First-principles data

| Formula | Symmetry | Theory | Result |
|---|---|---|---|
| indium aluminum antimonide InAlSb2 | #186 | r2SCAN+D3(BJ) | unit cell volume (8 atoms) 236.1 Å³ |
| CoS2O7 | P-1 | PET-OMat-S (machine-learned potential) | unit-cell volume 283.1 Å³; number of formula units Z 2; volume per atom 14.16 Å³ |
| Li2(IO3)2(O2) | P1 | PBEsol | unit-cell volume 182.9 Å³; number of formula units Z 1 |
| cubic potassium calcium fluoride | - | r2SCAN | cell volume V (5 atoms) 86.15 Å³ |